DFT results

| Formula | Symmetry | Case | Method | Remark | Result |
|---|---|---|---|---|---|
| NiPt5Cu4 | P4/mmm, tetragonal | - | PBEsol | - | density of states within about 0.2 eV of the Fermi level 1.062 states/eV per atom; spin polarisation near the Fermi level -21.35 %; shear modulus (Hill average) 76.41 GPa; Young's modulus (Hill average) 206.5 GPa; elastic constant C11 363.4 GPa; elastic constant C12 154.3 GPa |
| TiPtCu2 | Cmcm, orthorhombic | - | r2SCAN | - | density of states within about 0.2 eV of the Fermi level 0.793 states/eV per atom |
| Hf3VP4 | P3m1, trigonal | - | r2SCAN | - | density of states within about 0.2 eV of the Fermi level 0.450 states/eV per atom; spin polarisation near the Fermi level 37.21 %; largest spin moment on one atom 1.744 μB |
| NbNi2 | Immm | - | BLYP | - | density of states within about 0.2 eV of the Fermi level 0.717 states/eV per atom; mean Fermi velocity 3.919 10⁵ m/s |
| MgSn2As2 | R-3m, rhombohedral | - | PBEsol | - | density of states within about 0.2 eV of the Fermi level 0.264 states/eV per atom; shear modulus (Hill average) 28.99 GPa; Young's modulus (Hill average) 73.81 GPa; elastic constant C11 99.97 GPa; elastic constant C12 38.95 GPa; elastic constant C13 35.80 GPa |
| NbWS3Te | P3m1, trigonal | - | r²SCAN+D3(BJ) | - | density of states within about 0.2 eV of the Fermi level 0.494 states/eV per atom; shear modulus (Hill average) 33.51 GPa; Young's modulus (Hill average) 83.83 GPa; elastic constant C11 193.0 GPa; elastic constant C12 50.12 GPa; elastic constant C13 10.73 GPa |
| Ba2AuIn3 | Cm | - | HISS+SOC | - | density of states within about 0.2 eV of the Fermi level 0.551 states/eV per atom |
| Hf2GaN | P63/mmc, hexagonal | +1.5% [1-100] uniaxial strain | PBEsol | doubtful | density of states within about 0.2 eV of the Fermi level 0.297 states/eV per atom |